Simulation summary

We ran r²SCAN+U on monoclinic Fe2TcO5 in C2/c and found that its conventional cell volume is 332.5 Å³ and its number of formula units Z is 4. When MgCdP4 in F222 is calculated with DFT (r2SCAN), the conventional cell volume (24 atoms) is 528.0 Å³ and the volume per atom is 22.00 Å³. We ran DFT (r2SCAN) on gamma-Zn3(PO4)2 in P2_1/c and found that its cell volume V (Z = 2) is 319.3 Å³. We ran r²SCAN+rVV10 on orthorhombic CrIn31P32 in Cmm2 and found that its unit-cell volume is 3238 Å³, its number of atoms in the cell is 128 and its volume per atom is 25.30 Å³. We ran SevenNet-0 (machine-learned potential) on PtPdSi in F-43m and found that its volume of the unit cell is 189.0 Å³, its number of atoms in the cell is 12 and its volume per atom is 15.75 Å³. When Ta2CrFe in Fm-3m is calculated with PET-OMat-S (machine-learned potential), the volume of the unit cell (Z = 4) is 231.6 Å³. When BaIrRhB2 in I-4m2 is calculated with PET-OMat-S (machine-learned potential), the conventional cell volume (10 atoms) is 180.8 Å³. When orthorhombic Sr2Ca in Cmcm is calculated with DFT (r2SCAN), the conventional cell volume is 620.5 Å³ and the number of formula units Z is 4. We ran MS1 on monoclinic Ni2CuAl3 in P2/m and found that its unit cell volume (6 atoms) is 72.52 Å³. We ran DFT (r2SCAN) on tetragonal ScZrFeCo in P4mm and found that its volume of the conventional unit cell is 63.80 Å³ and its number of atoms in the cell is 4. When tetragonal NaCaAs in P4/nmm is calculated with DFT-PBEsol, the unit cell volume (Z = 2) is 177.5 Å³. We ran DFT (r2SCAN) on orthorhombic Ba6Ge5N2 in Pmmn and found that its unit cell volume is 766.0 Å³, its number of formula units Z is 2 and its volume per atom is 29.46 Å³. When rhombohedral CoPtO3 in R-3 is calculated with r²SCAN+U, the unit cell volume (hexagonal axes, 30 atoms) is 324.3 Å³ and the volume per atom is 10.81 Å³. When rhombohedral Sc2BNH in R-3m is calculated with DFT-PBE, the volume of the conventional unit cell (hexagonal axes, Z = 6) is 307.5 Å³. We ran hybrid DFT (HSE06) on tetragonal EuSi2 in I4_1/amd and found that its unit-cell volume is 253.6 Å³, its number of atoms in the cell is 12 and its volume per atom is 21.13 Å³. When chalcopyrite CuGaSe2 in I-42d is calculated with hybrid DFT (HSE06), the cell volume V (Z = 4) is 354.5 Å³. When CdHg4Te5 in I-4 is calculated with DFT (r2SCAN), the unit cell volume is 710.3 Å³ and the number of atoms in the cell is 20. When tetragonal Sr2ZrRuO6 in P4/mmm is calculated with MACE-MPA-0 (machine-learned potential) (remark: not the ground state), the unit cell volume (10 atoms) is 137.8 Å³. We ran DFT (r2SCAN) on tetragonal RbCaH2F in P4/mmm and found that its volume of the unit cell (Z = 1) is 90.07 Å³. When cubic Y2O3 is calculated with hybrid DFT (HSE06), the unit cell volume (80 atoms) is 1187 Å³. We ran DFT (r2SCAN) on monoclinic Y5InN6 in P2/m and found that its unit cell volume is 172.1 Å³ and its number of formula units Z is 1. We ran DFT (r2SCAN) on tetragonal Sc2Rh4Ag2B in I4/mmm and found that its cell volume V is 267.2 Å³ and its number of atoms in the cell is 18. We ran rVV10 on Bi2Se2BrCl in Pm and found that its cell volume (6 atoms) is 188.3 Å³. We ran PET-OMAD-S (machine-learned potential) on hcp Hf in P63/mmc and found that its unit cell volume is 43.43 Å³ and its number of atoms in the cell is 2.